DFT results

r2SCAN meta-GGA gives CuAgAu (C2/m) an ε_2 at 3 eV excluding the intraband (Drude) term of 6.0 and an ε_2 at 5 eV excluding the intraband (Drude) term of 4.5.
r2SCAN meta-GGA gives V4N3 (I4/mmm) an ε_2 at 3 eV excluding the intraband (Drude) term of 13 and an ε_2 at 5 eV excluding the intraband (Drude) term of 8.4.
r2SCAN meta-GGA predicts that L12 Mn3Ge has an ε_2 at 3 eV excluding the intraband (Drude) term of 12 and an ε_2 at 5 eV excluding the intraband (Drude) term of 9.5.
r2SCAN meta-GGA gives intermetallic CaLa5Ir4 (C2/m) an ε_2 at 3 eV excluding the intraband (Drude) term of 15 and an ε_2 at 5 eV excluding the intraband (Drude) term of 9.4.
r2SCAN meta-GGA gives intermetallic ZrCo3Al2 (P4/mmm) an ε_2 at 0.5 eV excluding the intraband (Drude) term of 47, an ε_2 at 0.75 eV excluding the intraband (Drude) term of 30, an ε_2 at 1 eV excluding the intraband (Drude) term of 23, an ε_2 at 1.25 eV excluding the intraband (Drude) term of 24, an ε_2 at 1.5 eV excluding the intraband (Drude) term of 23 and an ε_2 at 2 eV excluding the intraband (Drude) term of 20.
r2SCAN meta-GGA gives intermetallic Mg2RhPd (P4/mmm) an ε_2 at 0.5 eV excluding the intraband (Drude) term of 29, an ε_2 at 0.75 eV excluding the intraband (Drude) term of 27, an ε_2 at 1 eV excluding the intraband (Drude) term of 27, an ε_2 at 1.25 eV excluding the intraband (Drude) term of 25, an ε_2 at 1.5 eV excluding the intraband (Drude) term of 24 and an ε_2 at 2 eV excluding the intraband (Drude) term of 16.
r2SCAN meta-GGA predicts that intermetallic Dy2Pt7In16 (Cmmm) has an ε_2 at 0.5 eV excluding the intraband (Drude) term of 93, an ε_2 at 0.75 eV excluding the intraband (Drude) term of 45, an ε_2 at 1 eV excluding the intraband (Drude) term of 27, an ε_2 at 1.25 eV excluding the intraband (Drude) term of 23, an ε_2 at 1.5 eV excluding the intraband (Drude) term of 21 and an ε_2 at 2 eV excluding the intraband (Drude) term of 24.
r2SCAN meta-GGA predicts that intermetallic Ta2FeNi (Amm2) has an ε_2 at 0.5 eV excluding the intraband (Drude) term of 75, an ε_2 at 0.75 eV excluding the intraband (Drude) term of 53, an ε_2 at 1 eV excluding the intraband (Drude) term of 46, an ε_2 at 1.25 eV excluding the intraband (Drude) term of 42, an ε_2 at 1.5 eV excluding the intraband (Drude) term of 32 and an ε_2 at 2 eV excluding the intraband (Drude) term of 27.
r2SCAN meta-GGA predicts that SrMgAu2Al2 (P-3m1) has an ε_2 at 3 eV excluding the intraband (Drude) term of 13 and an ε_2 at 5 eV excluding the intraband (Drude) term of 3.9.
r2SCAN meta-GGA predicts that lanthanum palladium germanide (La2PdGe) (Amm2) has an ε_2 at 3 eV excluding the intraband (Drude) term of 12 and an ε_2 at 5 eV excluding the intraband (Drude) term of 8.9.
r2SCAN meta-GGA predicts that intermetallic Nb10Ga3Sn3 (Fmm2) has an ε_2 at 0.5 eV excluding the intraband (Drude) term of 69, an ε_2 at 0.75 eV excluding the intraband (Drude) term of 46, an ε_2 at 1 eV excluding the intraband (Drude) term of 35, an ε_2 at 1.25 eV excluding the intraband (Drude) term of 30, an ε_2 at 1.5 eV excluding the intraband (Drude) term of 28 and an ε_2 at 2 eV excluding the intraband (Drude) term of 22.
r2SCAN meta-GGA gives intermetallic Ca5Ni4 (C2/m) an ε_2 at 3 eV excluding the intraband (Drude) term of 9.4 and an ε_2 at 5 eV excluding the intraband (Drude) term of 2.5.
r2SCAN meta-GGA gives intermetallic BaPdAg2Ga4 (R-3m) an ε_2 at 0.5 eV excluding the intraband (Drude) term of 60, an ε_2 at 0.75 eV excluding the intraband (Drude) term of 38, an ε_2 at 1 eV excluding the intraband (Drude) term of 29, an ε_2 at 1.25 eV excluding the intraband (Drude) term of 19, an ε_2 at 1.5 eV excluding the intraband (Drude) term of 16 and an ε_2 at 2 eV excluding the intraband (Drude) term of 18.
r2SCAN meta-GGA predicts that aluminum tantalum nitride (AlTa3N4) (Pm-3m) has an ε_2 at 3 eV excluding the intraband (Drude) term of 2.1 and an ε_2 at 5 eV excluding the intraband (Drude) term of 3.6.
r2SCAN meta-GGA predicts that Cu2Ag5 (I4/mmm) has an ε_2 at 0.5 eV excluding the intraband (Drude) term of 17, an ε_2 at 0.75 eV excluding the intraband (Drude) term of 5.9, an ε_2 at 1 eV excluding the intraband (Drude) term of 2.0, an ε_2 at 1.25 eV excluding the intraband (Drude) term of 0.93, an ε_2 at 1.5 eV excluding the intraband (Drude) term of 0.51 and an ε_2 at 2 eV excluding the intraband (Drude) term of 1.0.
r2SCAN meta-GGA gives niobium copper phosphide (NbCuP2) (Pnma) an ε_2 at 0.5 eV excluding the intraband (Drude) term of 41, an ε_2 at 0.75 eV excluding the intraband (Drude) term of 36, an ε_2 at 1 eV excluding the intraband (Drude) term of 38, an ε_2 at 1.25 eV excluding the intraband (Drude) term of 30, an ε_2 at 1.5 eV excluding the intraband (Drude) term of 26 and an ε_2 at 2 eV excluding the intraband (Drude) term of 20.
r2SCAN meta-GGA gives intermetallic Ta7Mo5 (Cmmm) an ε_2 at 3 eV excluding the intraband (Drude) term of 20 and an ε_2 at 5 eV excluding the intraband (Drude) term of 17.
r2SCAN meta-GGA gives intermetallic Zr2Ti3Al (P-62c) an ε_2 at 3 eV excluding the intraband (Drude) term of 18 and an ε_2 at 5 eV excluding the intraband (Drude) term of 7.7.
r2SCAN meta-GGA gives intermetallic Ca2NiPdZn (Imm2) an ε_2 at 0.5 eV excluding the intraband (Drude) term of 38, an ε_2 at 0.75 eV excluding the intraband (Drude) term of 32, an ε_2 at 1 eV excluding the intraband (Drude) term of 20, an ε_2 at 1.25 eV excluding the intraband (Drude) term of 21, an ε_2 at 1.5 eV excluding the intraband (Drude) term of 16 and an ε_2 at 2 eV excluding the intraband (Drude) term of 11.
r2SCAN meta-GGA predicts that intermetallic Au3In2Bi (Cmcm) has an ε_2 at 0.5 eV excluding the intraband (Drude) term of 97, an ε_2 at 0.75 eV excluding the intraband (Drude) term of 81, an ε_2 at 1 eV excluding the intraband (Drude) term of 53, an ε_2 at 1.25 eV excluding the intraband (Drude) term of 48, an ε_2 at 1.5 eV excluding the intraband (Drude) term of 37 and an ε_2 at 2 eV excluding the intraband (Drude) term of 19.
r2SCAN meta-GGA gives intermetallic Ca2PtSn2 (C2/m) an ε_2 at 3 eV excluding the intraband (Drude) term of 11 and an ε_2 at 5 eV excluding the intraband (Drude) term of 7.0.
r2SCAN meta-GGA gives intermetallic MgNbRh2 (Fm-3m) an ε_2 at 0.5 eV excluding the intraband (Drude) term of 89, an ε_2 at 0.75 eV excluding the intraband (Drude) term of 66, an ε_2 at 1 eV excluding the intraband (Drude) term of 30, an ε_2 at 1.25 eV excluding the intraband (Drude) term of 21, an ε_2 at 1.5 eV excluding the intraband (Drude) term of 17 and an ε_2 at 2 eV excluding the intraband (Drude) term of 13.
r2SCAN meta-GGA gives intermetallic Sc4MgPdGa2 (R-3m) an ε_2 at 0.5 eV excluding the intraband (Drude) term of 61, an ε_2 at 0.75 eV excluding the intraband (Drude) term of 33, an ε_2 at 1 eV excluding the intraband (Drude) term of 25, an ε_2 at 1.25 eV excluding the intraband (Drude) term of 24, an ε_2 at 1.5 eV excluding the intraband (Drude) term of 22 and an ε_2 at 2 eV excluding the intraband (Drude) term of 20.
r2SCAN meta-GGA predicts that intermetallic LaRh2Bi3 (Pmc21) has an ε_2 at 3 eV excluding the intraband (Drude) term of 15 and an ε_2 at 5 eV excluding the intraband (Drude) term of 10.